- YSn3 on diamond(111): r2SCAN with HSE06 band edges (remark: this method failed its lab check) barrier height Φ<sub>Bn</sub> 4.07 eV, barrier height Φ<sub>Bp</sub> 1.23 eV
- CdSiN2 [I-42d], at 8 GPa: r²SCAN calculated min. direct gap 2.971 eV
- Co2Sn3Te3 [R-3], temperature: 300: Boltzmann equation in r2SCAN avg. lattice thermal conductivity (LTC) at room temperature with the r2SCAN meta-GGA 5.06 W/m·K, 300 K lattice thermal conductivity (LTC) in the lowest-κ direction from r2SCAN Boltzmann transport calculations 4.93 W/m·K, κ<sub>L</sub>,max/κ<sub>L</sub>,min at room temperature (r2SCAN, BTE) 1.08, mean relative phonon linewidth at room temperature (BTE, r2SCAN) 0.60 %, ratio of coherence conductivity κ<sub>c</sub> to total lattice thermal conductivity κ<sub>L</sub> at room temperature (BTE with the r2SCAN functional) 2.00 % [observed: CoSn1.5Te1.5 (alloy, skutterudite): thermal conductivity 2.8 W/(m K) (298 K, approximate, extrapolated to room temperature)]
- Mn3AuN [Pm-3m]: r²SCAN d(log moment)/d(log volume) 0.56, bulk modulus B 148 GPa
- Bi<sub>2</sub>FeO<sub>6</sub> [P321, #150]: r2SCAN+U (remark: has imaginary modes) phonon ω<sub>min</sub> (imaginary modes negative) -126 cm-1
- Tl2SrSnO6 [R3]: r²SCAN nearest-neighbour bond length d(Sn–O) 2.08 Å, nearest-neighbour bond length d(Tl–O) 2.18 Å, nearest-neighbour bond length d(Sr–O) 2.41 Å
- La<sub>2</sub>YO<sub>3</sub> [P-3m1, #164]: GGA-PBEsol (remark: without LO-TO splitting) highest optical phonon frequency at Γ 375 cm-1
- Sc<sub>4</sub>BiSbSe<sub>2</sub> [P2/m, #10]: r²SCAN small-sphere absorption in water over the 400–700 nm range 15 μm²/μm³, small-sphere absorption in water over the 700–1350 nm range 10 μm²/μm³
- Rb2MnS3 [Cmce]: r2SCAN+rVV10 magnetic transition temperature (MFA) 1310 K, Weiss constant θ 1310 K, width of the magnon spectrum 451 meV
- PdZn<sub>2</sub> [Cmcm, #63]: r²SCAN imaginary dielectric function ε<sub>2</sub> (interband only) at 0.5 eV 71, imaginary dielectric function ε<sub>2</sub> (interband only) at 0.75 eV 39, imaginary dielectric function ε<sub>2</sub> (interband only) at 1 eV 24, imaginary dielectric function ε<sub>2</sub> (interband only) at 1.25 eV 19, imaginary dielectric function ε<sub>2</sub> (interband only) at 1.5 eV 14, imaginary dielectric function ε<sub>2</sub> (interband only) at 2 eV 8.7
- ZrCrAs<sub>2</sub> [P-3m1, #164]: r²SCAN imaginary dielectric function ε<sub>2</sub> (interband only) at 0.5 eV 46, imaginary dielectric function ε<sub>2</sub> (interband only) at 0.75 eV 29, imaginary dielectric function ε<sub>2</sub> (interband only) at 1 eV 27, imaginary dielectric function ε<sub>2</sub> (interband only) at 1.25 eV 30, imaginary dielectric function ε<sub>2</sub> (interband only) at 1.5 eV 19, imaginary dielectric function ε<sub>2</sub> (interband only) at 2 eV 11
- Zr<sub>6</sub>RuSn<sub>2</sub> [P-62m, #189]: r²SCAN enthalpy of formation -0.51 eV per atom